Calculated properties

Li3LaAs2 (space group P-3m1) by r²SCAN => band centre from the valence band top (filled shells, As 4p) -1.77 eV
Tl2BaTe2 (space group R-3m) by r2SCAN+rVV10 => band centre from the valence band top (filled shells, Te 5s) -10.34 eV, electrons per atom (filled shells, Te 5p) 4.9, band centre from the valence band top (filled shells, Te 5p) -1.73 eV
Pb<sub>2</sub>In<sub>3</sub>PaTe<sub>6</sub> (space group C2/m, no. 12) by r2SCAN+rVV10 => band centre from the valence band top (filled shells, Te 5p) -2.66 eV
Sb<sub>4</sub>S<sub>5</sub>Cl<sub>2</sub> (space group Pnma, no. 62) by r2SCAN+rVV10 => band centre from the valence band top (filled shells, Cl 3p) -2.96 eV
AgInSnS<sub>4</sub> (space group Imma, no. 74) by r²SCAN => band centre from the valence band top (filled shells, Sn 5s) -7.82 eV, electrons per atom (filled shells, Sn 5p) 1.9, electrons per atom (filled shells, S 3p) 4.7, band centre from the valence band top (filled shells, S 3p) -2.53 eV
CeCd<sub>3</sub>As<sub>3</sub> (space group Cmcm, no. 63) by r2SCAN+rVV10 => band centre from the valence band top (filled shells, As 4s) -10.84 eV, electrons per atom (filled shells, As 4p) 4.4, band centre from the valence band top (filled shells, As 4p) -2.54 eV
FrLa<sub>2</sub>CuS<sub>4</sub> (space group Cmcm, no. 63) by r2SCAN+rVV10 => band centre from the valence band top (filled shells, S 3p) -2.59 eV
NaCoNp<sub>2</sub>S<sub>4</sub> (space group Cmcm, no. 63) by r²SCAN => band centre from the valence band top (filled shells, S 3p) -4.05 eV